DFT results

According to r2SCAN meta-GGA, NbAu (Cmme) has a formation energy per atom of -0.14 eV atom⁻¹.
According to r2SCAN meta-GGA, Sr3Ga3Ge2NbO14 (P321) has an energy above the ground-state hull of 0.0 meV/atom, an atomization energy per atom of 5.51 eV atom⁻¹ and a mass density of 4.97 g/cm^3.
According to r²SCAN+rVV10 with HSE06 band edges, FeP2(001) (Pnnm) with a ThGe(100) (Fm-3m) overlayer (remark: this method failed a lab check: a barrier's change between two metals on one substrate) has an electron injection barrier of 0.82 eV and a hole injection barrier of 0.79 eV.
According to r2SCAN meta-GGA, Au2In3Al (P-4m2) has an EFG Vzz (Al) of 0.22 ×10²¹ V/m², an asymmetry parameter η of the Al EFG tensor of 0.00, an Al quadrupolar coupling magnitude of 0.780 MHz and a highest NQR transition frequency for Al of 0.234 MHz.
At the r²SCAN+rVV10 level, a film of NbAu2(10-11) (P6/mmm) on WP2(010) (Cmc21) shows a work of separation of 2.55 J/m², a minimum distance across the interface d_min of 2.37 Å and a work function difference (NbAu2 minus WP2) of -0.343 eV.
At the r²SCAN with HSE06 band edges level, a Cl_O center in La3AgO6 (P2/m) (site 4o at 0.14 0.25 0.83, in equilibrium with the phases into which the crystal would decompose) shows a formation energy at the VBM for charge state +1 of 0.45 eV and a formation energy at the VBM for charge state -1 of 4.37 eV.
At the r²SCAN+rVV10 level, C16H36N4NiO4P2S4 (P-1) shows a formation energy per atom of -0.32 eV atom⁻¹.
According to DFT (PBEsol), Sr4Sb2N (I4/mmm) has a formation energy per atom of -0.94 eV atom⁻¹.
At the r2SCAN meta-GGA level, Sc5CoCu4 (P4/mmm) shows a Sc-3d N(EF) per eV per Sc atom of 0.71, a Co-3d N(EF) per eV per Co atom of 0.28 and a Cu-3d N(EF) per eV per Cu atom of 0.11.
According to HSE06 with spin–orbit coupling, WMoS4 (P-3m1) has an equilibrium electron-hole pair density of the undoped crystal at 900 K of 3.2e+16 per cm³.
At the r2SCAN meta-GGA level, FeCo8 (I4/mmm) shows an ε2^inter(3 eV) of 17 and an ε2^inter(5 eV) of 4.2.
At the r2SCAN meta-GGA level, trinickel boride (P21/m) shows a Ni-3d N(EF) per eV per Ni atom of 0.61 and a B-2p N(EF) per eV per B atom of 0.17.